Calculated properties

Formula & Symmetry & Case & Method & Remark & Result \\
\hline
Ni-Au-Ag compound NiAu$_{5}$Ag$_{2}$ & I4/mmm, No. 139 & - & PBEsol+DMFT & - & electronic heat capacity coefficient γ 11.768 mJ/(mol K²) \\
AlPSeZn & R3m, No. 160 & - & r2SCAN meta-GGA & - & isochoric heat capacity (50 K) 21.6 J/(mol K); isochoric heat capacity (100 K) 48.8 J/(mol K); isochoric heat capacity (200 K) 77.6 J/(mol K); isochoric heat capacity (298 K) 88.4 J/(mol K); isochoric heat capacity (600 K) 96.8 J/(mol K); isochoric heat capacity (1000 K) 98.8 J/(mol K) \\
iron oxide (Fe$_{14}$O$_{15}$) & P$\bar{1}$, No. 2 & - & r2SCAN+U & - & vibrational entropy (50 K) 23 J/(mol K); vibrational entropy (100 K) 128 J/(mol K); vibrational entropy (200 K) 386 J/(mol K); vibrational entropy (298 K) 606 J/(mol K); vibrational entropy (600 K) 1061 J/(mol K); vibrational entropy (1000 K) 1421 J/(mol K) \\
Mg-Rh-Ir compound MgRh$_{2}$Ir & Cmmm, No. 65 & - & r2SCAN meta-GGA & - & energy above hull 17 meV/atom; cohesive energy 5.19 eV/atom; states at Fermi level 0.77 per eV per atom; unenhanced Sommerfeld coefficient 7.24 mJ/(mol K²); density 12.34 g/cm³; formation energy with spin-orbit coupling -0.269 eV/atom \\
AsMgNi$_{2}$O$_{6}$ & P1, No. 1 & - & r2SCAN+U & - & vibrational entropy (50 K) 4 J/(mol K); vibrational entropy (100 K) 23 J/(mol K); vibrational entropy (200 K) 84 J/(mol K); vibrational entropy (298 K) 147 J/(mol K); vibrational entropy (600 K) 292 J/(mol K); vibrational entropy (1000 K) 412 J/(mol K) \\
a-Si$_{0.39}$Ti$_{0.31}$Nb$_{0.3}$O$_{x}$ & - & - & r2SCAN+rVV10 & a learned potential made the glass & vibrational entropy at 300 K 2.06 k_B per atom; zero-point energy 85.0 meV/atom \\
Mn-Rh-Cu compound MnRhCu$_{2}$ & P4/mmm, No. 123 & - & r2SCAN meta-GGA & - & energy above hull 38 meV/atom; cohesive energy 4.29 eV/atom; states at Fermi level 0.40 per eV per atom; unenhanced Sommerfeld coefficient 3.80 mJ/(mol K²); density 9.25 g/cm³ \\
a-Nb$_{0.48}$Hf$_{0.3}$Ta$_{0.14}$Ti$_{0.08}$O$_{x}$ & - & - & r2SCAN+rVV10 & a learned potential made the glass & vibrational entropy at 300 K 2.38 k_B per atom; zero-point energy 71.0 meV/atom \\
zirconium titanium telluride (ZrTiTe$_{4}$) & P2/m, No. 10 & -2.4% biaxial strain in the (100) plane & PBEsol+DMFT & - & electronic heat capacity coefficient γ 5.760 mJ/(mol K²) \\
amorphous Sn50In18Si18Ga14 oxide & - & - & r2SCAN+rVV10 & a learned potential made the glass & vibrational entropy at 300 K 2.25 k_B per atom; zero-point energy 74.6 meV/atom \\
Sc-Ni-Rh-Ga compound ScNiRh$_{4}$Ga$_{2}$ & P4/mmm, No. 123 & - & r2SCAN meta-GGA & - & energy above hull 0.0 meV/atom; cohesive energy 5.25 eV/atom; states at Fermi level 0.26 per eV per atom; unenhanced Sommerfeld coefficient 4.88 mJ/(mol K²); density 9.81 g/cm³ \\
Ba-Ag-In compound Ba$_{2}$Ag$_{12}$In$_{7}$ & P$\bar{6}$, No. 174 & - & r2SCAN meta-GGA & - & energy above hull 46 meV/atom; cohesive energy 2.82 eV/atom; states at Fermi level 0.29 per eV per atom; unenhanced Sommerfeld coefficient 14.5 mJ/(mol K²); density 8.35 g/cm³ \\
As$_{4}$HfNi$_{2}$Pd$_{2}$TiZr & Pm, No. 6 & - & r2SCAN meta-GGA & - & energy above hull 9 meV/atom; cohesive energy 4.99 eV/atom; states at Fermi level 0.13 per eV per atom; unenhanced Sommerfeld coefficient 3.3 mJ/(mol K²); density 8.67 g/cm³; formation energy with spin-orbit coupling -0.832 eV/atom \\
Mg4Ag15Al & P4/mmm & - & r2SCAN meta-GGA & - & energy above hull 13 meV/atom; cohesive energy 2.78 eV/atom; states at Fermi level 0.29 per eV per atom; unenhanced Sommerfeld coefficient 13.4 mJ/(mol K²); density 8.36 g/cm³ \\
V2CrB6 & P6/mmm & (10-10) surface, 13.3 Å film & PBEsol+DMFT & - & electronic heat capacity coefficient γ 17.226 mJ/(mol K²) \\
strontium zinc antimonide (SrZnSb$_{2}$) & I4/mmm, No. 139 & - & r2SCAN+rVV10 & - & energy above hull 5 meV/atom; cohesive energy 2.99 eV/atom; states at Fermi level 0.13 per eV per atom; unenhanced Sommerfeld coefficient 1.20 mJ/(mol K²); density 6.00 g/cm³; formation energy with spin-orbit coupling -0.686 eV/atom \\